Computed values

TaTiO$_{4}$ in P-42$_{1}$m was studied in AM05, where its volume of the unit cell (12 atoms) equals 134.2 Å³. Li$_{2}$Ba$_{2}$AsBi in Pmma was studied in DFT-r2SCAN, where its unit cell volume equals 365.4 Å³ and its number of atoms in the cell equals 12. TiZrS$_{4}$ in P2$_{1}$2$_{1}$2 was studied in SevenNet-l3i5 (machine-learned potential), where its volume of the unit cell equals 251.6 Å³ and its number of atoms in the cell equals 12. Zr4BN3 in Pm-3m was studied in AM05, where its unit cell volume equals 98.33 Å³, its number of formula units Z equals 1 and its volume per atom equals 12.29 Å³. Within DFT-r2SCAN, Al$_{3}$Ti$_{4}$ in P6/mmm is found to have a volume of the conventional unit cell (7 atoms) of 113.2 Å³ and a volume per atom of 16.17 Å³. CdZnSr$_{4}$O$_{6}$ in C2/m was studied in DFT-PBEsol, where its volume of the conventional unit cell equals 369.8 Å³, its number of formula units Z equals 2 and its volume per atom equals 15.41 Å³. Within PET-OMat-S (machine-learned potential), C54 TiSi$_{2}$ is found to have a conventional cell volume (24 atoms) of 339.3 Å³ and a volume per atom of 14.14 Å³. VCs$_{2}$Cl$_{6}$ in I4/mmm was studied in r2SCAN+U+rVV10, where its conventional cell volume equals 517.0 Å³, its number of atoms in the cell equals 18 and its volume per atom equals 28.72 Å³. NiCo$_{2}$Fe in P4/mmm was studied in MEAM (force field), where its unit cell volume equals 44.88 Å³ and its number of atoms in the cell equals 4. Within DFT-PBEsol, cubic pyrochlore Ta$_{2}$Ca$_{2}$O$_{7}$ is found to have a conventional cell volume (Z = 8) of 1133 Å³. Al$_{2}$In$_{4}$NP$_{5}$ in Pm was studied in DFT-PBEsol, where its unit-cell volume equals 261.9 Å³, its number of atoms in the cell equals 12 and its volume per atom equals 21.83 Å³. Sr$_{2}$RbAsI$_{2}$ in P-6m2 was studied in DFT-PBEsol, where its volume of the unit cell equals 229.0 Å³ and its number of atoms in the cell equals 6. Ir$_{2}$CoPdSi$_{8}$ in Cmmm was studied in MACE-MPA-0 (machine-learned potential), where its volume of the conventional unit cell equals 361.9 Å³ and its number of formula units Z equals 2. Within PET-OMAD-S (machine-learned potential), Nb2Ru3IrCo2 in Pmm2 is found to have a unit-cell volume of 107.9 Å³, a number of formula units Z of 1 and a volume per atom of 13.49 Å³. Within PET-OMat-S+D3(BJ) (machine-learned potential), Ga5NPAs3 in Cm is found to have a volume of the conventional unit cell (Z = 2) of 391.7 Å³. Within HSE06+D3, Cu$_{2}$Sb in P4/nmm is found to have a unit cell volume (Z = 2) of 91.92 Å³. Within DFT-r2SCAN, cubic Laves phase Ir$_{2}$Tm is found to have a cell volume (24 atoms) of 418.1 Å³. ScCuSn in F-43m was studied in PET-MAD-S 1.6 (machine-learned potential), where its unit cell volume (12 atoms) equals 237.9 Å³. PtCd$_{23}$Se$_{24}$ in C2/m was studied in DFT-HSE06, where its cell volume (Z = 2) equals 2272 Å³ and its volume per atom equals 23.67 Å³. Within LAK, TiHfLaLiO$_{6}$ in F-43m is found to have a unit-cell volume (Z = 4) of 509.8 Å³ and a volume per atom of 12.74 Å³. Within SevenNet-0 (machine-learned potential), rock-salt GeC is found to have a cell volume V (8 atoms) of 83.46 Å³. Si3As4 in Fd-3m was studied in PET-MAD-S 1.6 (machine-learned potential), where its unit cell volume equals 1110 Å³ and its number of atoms in the cell equals 56. Within MACE-MPA-0 (machine-learned potential), InAlN2 in R-3m is found to have a volume of the conventional unit cell (hexagonal axes, 12 atoms) of 128.7 Å³ and a volume per atom of 10.73 Å³. ZnRh$_{2}$Hf in Immm was studied in DFT-r2SCAN, where its cell volume V (8 atoms) equals 120.7 Å³. GaNiPdCu in F-43m was studied in CHGNet 0.3.0 (machine-learned potential), where its volume of the unit cell (16 atoms) equals 208.5 Å³. Within r2SCAN+rVV10, Ge$_{3}$SiTe$_{5}$ in P3m1 is found to have a conventional cell volume of 246.8 Å³ and a number of atoms in the cell of 9. Cu4Cd2Ge2SeSTe6 in Cm, #8 was studied in DFT-PBEsol, where its unit cell volume equals 832.7 Å³ and its number of formula units Z equals 2. Bi$_{2}$Mn$_{3}$Zr$_{3}$ in R32 was studied in SevenNet-0 (machine-learned potential), where its cell volume V (hexagonal axes, Z = 3) equals 472.4 Å³. WK$_{2}$O$_{4}$ in Fd-3m was studied in DFT-r2SCAN, where its unit cell volume (56 atoms) equals 982.8 Å³. Sc$_{4}$PSe$_{2}$S in P2/m was studied in DFT-r2SCAN, where its unit-cell volume equals 154.5 Å³ and its number of formula units Z equals 1. Within DFT-HSE06, Sn$_{2}$AuZr in P4/mmm is found to have a volume of the conventional unit cell (Z = 1) of 84.48 Å³. Within DFT-PBEsol, CuB2O4 in I-42d is found to have a unit cell volume of 740.9 Å³ and a number of formula units Z of 12.